Simulation summary

compound & symmetry & system & theory & remark & result \\
\hline
KNaTl2Cl4 & P2/m, no. 10 & - & HSE & - & calculated minimum direct band gap 4.37 eV; calculated band gap including spin-orbit coupling 3.79 eV; calculated spin-orbit-corrected direct band-gap energy 4.16 eV \\
GdDyO3 & Ia-3 & random alloy & r²SCAN & - & mean magnitude of ms(Gd) within atomic spheres, neglecting the 4f moments on Dy 6.85 Bohr magnetons \\
LuSc3B8 & P6/mmm, no. 191 & - & HSE & doubtful & maximum zone-centre phonon frequency ω_max of the modelled cell 814.6 cm⁻¹ \\
C_Ge at the NiGe(010)/Ge(001) interface & - & 1.55 × 10¹⁴ atoms per square centimeter & r²SCAN & the Fermi level reaches a band edge; an idealized interface; this method failed its lab check & ΔφBn, doped minus clean interface 0.00 eV \\
Tl2Sm2NpS6 & C2/m & - & r2SCAN+rVV10 & - & electron effective mass along a 2.7 m_e; electron effective mass along the b axis 3.2 m_e; me* (⊥ ab) 24 m_e \\
BeAlB & F-43m, no. 216 & electrons in the conduction band & HSE06 + SOC & - & Seebeck coefficient S at T = 600 K and doping concentration 1e+18 cm⁻³ -19 uV/K; Seebeck coefficient S at T = 600 K and doping concentration 1e+19 cm⁻³ -184 uV/K; Seebeck coefficient S at T = 600 K and doping concentration 1e+20 cm⁻³ -146 uV/K; Seebeck coefficient S at T = 600 K and doping concentration 1e+21 cm⁻³ -46 uV/K \\
Y3CuGeS7 & P63 & N on S's site, site 2b at 1/3 2/3 0.79 & r2SCAN with HSE06 band edges & further charges may be stable & unpaired electron count at charge 0 1; unpaired electron count at charge -1 0.00 \\
NiCu2Ga8 & C2/m, no. 12 & - & r²SCAN & - & Ni 3d electron count per atom (filled states) 8.9; normalized first moment of the occupied Ni 3d projected density of states about EF -2.52 eV; Cu 3d electron count per atom (filled states) 9.7; normalized first moment of the occupied Cu 3d projected density of states about EF -3.85 eV; Ga 4s electron count per atom (filled states) 1.2; normalized first moment of the occupied Ga 4s projected density of states about EF -6.25 eV \\
TiTaVC2 & C2, no. 5 & - & r²SCAN & - & theoretical density 8.403 g cm⁻³; average nearest-neighbor distance 2.093 Å; average nearest-neighbor distance around Ta (CN = 4) 2.115 Å; average nearest-neighbor distance around V (CN = 4) 2.084 Å \\
Cs4SnBr6 & R-3c & - & HSE & - & calculated minimum direct band gap 4.15 eV; calculated band gap including spin-orbit coupling 4.01 eV \\
TaSeS & P2/m & - & LDA & - & density of electronic states g(E) within roughly 0.4 eV on either side of the Fermi level 0.473 states/eV per atom \\
Cu2MoSe4 & P-42m, no. 111 & copper self-interstitial (Cu(i)) & r2SCAN+rVV10 with HSE06 band edges & - & (+1/0) CTL above the VBM 1.17 eV; (+1/0) CTL below the CBM 0.19 eV \\